First-principles data

Li2NbVS4 (P-6m2) by r2SCAN => volume of the conventional unit cell 122.2 Å³, number of atoms in the cell 8
Hf3Si2 (P4/mbm) by PBEsol => volume of the unit cell 175.6 Å³, number of formula units Z 2
In2SiSe (I-42d) by HSE06 => unit cell volume (16 atoms) 463.0 Å³
PbSe2 (lead diselenide) (I4/mcm) by r²SCAN+rVV10 => cell volume V 321.0 Å³, number of formula units Z 4
PrNb6Sn6 (P6/mmm) by r2SCAN => unit cell volume (13 atoms) 281.3 Å³, volume per atom 21.64 Å³
HgCd6Te7 (I-4m2) by r2SCAN => cell volume V 990.2 Å³, number of atoms in the cell 28
NaNiAl3Cl12 (P21/c) by r²SCAN+U+rVV10 => cell volume (Z = 4) 1801 Å³
Ge4Si7C (P3m1) by r²SCAN+SOC => unit cell volume (12 atoms) 232.0 Å³
InHgF3 (Pm-3m) by HSE06 => unit cell volume (5 atoms) 95.16 Å³, volume per atom 19.03 Å³
AgTe3 (Im-3m) by revPBE+D3(BJ) => unit-cell volume (Z = 2) 218.4 Å³
BAs (R-3m) by r²SCAN+D3(BJ) => volume of the conventional unit cell (hexagonal axes, Z = 6) 164.4 Å³
Hg4MnSe5 (I-4) by r²SCAN+rVV10 => unit-cell volume (Z = 2) 561.2 Å³
HfPd6In (P4/mmm) by r²SCAN+SOC => cell volume V (8 atoms) 127.1 Å³
Nb2ZnGa5 (Cmmm) by PBEsol => cell volume 245.6 Å³, number of atoms in the cell 16
BeZnPb2P2As2 (P1) by r²SCAN+SOC => conventional cell volume 188.0 Å³, number of formula units Z 1
Ir2RhPt (P4mm) by r2SCAN => volume of the conventional unit cell (4 atoms) 57.43 Å³, volume per atom 14.36 Å³
Co3InC (Pm-3m) by PET-OMat-S (machine-learned potential) => volume of the conventional unit cell (5 atoms) 56.24 Å³
CuReO4 (copper(I) perrhenate) (Fd-3m) by r²SCAN+U => unit cell volume 655.7 Å³, number of formula units Z 8
CaAl2Se3S (Ccc2) by PBEsol => unit cell volume (28 atoms) 662.0 Å³
ZrNiSn (zirconium nickel stannide) (P-62m) by r2SCAN => cell volume 160.4 Å³, number of formula units Z 3, volume per atom 17.82 Å³
InAlP2 (P3m1) by PET-MAD-S 1.6 (machine-learned potential) => cell volume V 92.16 Å³, number of formula units Z 1
K2MnPdF6 (Fm-3m) by HSE06 => unit cell volume 612.4 Å³, number of formula units Z 4
SrCa5Nb2O8 (I4/mmm) by SevenNet-l3i5 (machine-learned potential) => conventional cell volume 436.7 Å³, number of formula units Z 2, volume per atom 13.65 Å³
Ga2Al2Bi3Sb (C2) by PET-MAD-S 1.6 (machine-learned potential) => cell volume V (16 atoms) 503.2 Å³, volume per atom 31.45 Å³